Calculated properties

- NaAlO$_{2}$ (010) surface [No. 33], outermost layer O, subsurface NaAl, from the bulk band edges: HSE06 hybrid DFT E$_{vac}$ − E$_{VBM}$ 7.40 eV
- In2AsP [P-4m2]: r2SCAN meta-GGA theoretical density 5.14 g cm⁻³, ΔE vs. competing phases 6 meV atom⁻¹, cohesive energy (E$_{coh}$) 3.14 eV/atom
- Pd2Bi5 [C2/c]: r2SCAN+rVV10 mean Pd Bader volume 20.4 Å³, mean Bi Bader volume 27.9 Å³
- NiRh$_{2}$ZnC [No. 123]: r2SCAN meta-GGA width of the hyperbolic frequency range 0.00 eV, interband ε$_{2}$ averaged over 800–2500 nm 44
- Pt$_{3}$IrO$_{8}$ [No. 186]: r2SCAN meta-GGA average on-site plus induced spin moment μ$_{s}$ per Ir 1 μB
- Li$_{2}$Ba$_{2}$SbAs [No. 187], Ba vacancy: r2SCAN+rVV10 with HSE06 band edges (remark: further charges may be stable) no. of unpaired e⁻ (charge -1) 1, no. of unpaired e⁻ (charge -2) 0.00
- α-NaCuPO$_{4}$: r2SCAN+U heat of formation -2.06 eV/atom
- Tl$_{3}$Sr$_{2}$PaSe$_{6}$ [No. 12]: HSE06 hybrid DFT computed smallest valence-to-conduction band separation at the same k-point 2.23 eV, computed band gap with SOC 2.05 eV, computed lowest direct energy gap with spin–orbit effects 2.11 eV